Computed values

Calculations on CsRbTiF6 (space group P312, trigonal) with DFT (r2SCAN) yield an electron density-of-states effective mass of 41 m₀, a N_c at room temperature of 6.6e+21 cm⁻³, a spacing of the two lowest CBs of 0.00 eV, a density-of-states mass m_d* for holes of 19 m₀, an effective DOS N_v (T = 300 K) of 2.2e+21 cm⁻³ and an energy spacing of the two uppermost valence bands of 0.00 eV. Calculations on FeUI6 (space group C2/m, monoclinic) with r2SCAN+U+rVV10 yield an electron density-of-states effective mass of 10 m₀, a N_c at room temperature of 8.2e+20 cm⁻³, an energy of the next same-spin conduction band above the lowest conduction band of 0.03 eV, an effective mass of holes of 13 m₀, a density-of-states mass m_d* for holes of 9.0 m₀ and an effective DOS N_v (T = 300 K) of 6.8e+20 cm⁻³. Calculations on Zn3BeS4 (space group R3m, rhombohedral) with DFT (r2SCAN) yield an electron density-of-states effective mass of 0.23 m₀, a N_c at room temperature of 2.8e+18 cm⁻³, a spacing of the two lowest CBs of 0.94 eV, an effective mass of holes of 0.79 m₀, a density-of-states mass m_d* for holes of 1.7 m₀ and an effective DOS N_v (T = 300 K) of 5.6e+19 cm⁻³. Calculations on ordered Mg0.5Cd0.5Se (space group Cm, monoclinic) with r2SCAN+rVV10 yield an electron density-of-states effective mass of 0.17 m₀, a N_c at room temperature of 1.8e+18 cm⁻³, a spacing of the two lowest CBs of 1.47 eV, an effective mass of holes of 0.94 m₀, a density-of-states mass m_d* for holes of 1.5 m₀ and an effective DOS N_v (T = 300 K) of 4.8e+19 cm⁻³. With r2SCAN+U, we obtain for VO2 (space group Pnma, orthorhombic) an electron density-of-states effective mass of 3.9 m₀, a N_c at room temperature of 1.9e+20 cm⁻³, an energy of the next same-spin conduction band above the lowest conduction band of 0.00 eV, an exchange splitting between the conduction band minima of the two spin channels of 0.85 eV, an effective mass of holes of 2.4 m₀ and a density-of-states mass m_d* for holes of 4.0 m₀. With r2SCAN+rVV10, we obtain for Cs2AgI5 (space group Fmmm, orthorhombic) an electron density-of-states effective mass of 3.6 m₀, a N_c at room temperature of 1.7e+20 cm⁻³, a spacing of the two lowest CBs of 2.28 eV, an effective mass of holes of 0.29 m₀, a density-of-states mass m_d* for holes of 2.5 m₀ and an effective DOS N_v (T = 300 K) of 9.6e+19 cm⁻³. Calculations on CaAgAs (space group Pnma, orthorhombic) with DFT (r2SCAN) yield an electron density-of-states effective mass of 0.18 m₀, a N_c at room temperature of 2e+18 cm⁻³, a spacing of the two lowest CBs of 0.44 eV, an effective mass of holes of 0.16 m₀, a density-of-states mass m_d* for holes of 0.25 m₀ and an effective DOS N_v (T = 300 K) of 3.2e+18 cm⁻³. With r2SCAN+U, we obtain for ZnFeGe2O6 (space group P21/c, monoclinic) an electron density-of-states effective mass of 0.34 m₀, a N_c at room temperature of 4.9e+18 cm⁻³, an energy of the next same-spin conduction band above the lowest conduction band of 1.78 eV, a density-of-states mass m_d* for holes of 20 m₀, an effective DOS N_v (T = 300 K) of 2.3e+21 cm⁻³ and an energy offset ΔE to the next same-spin valence band of 0.00 eV.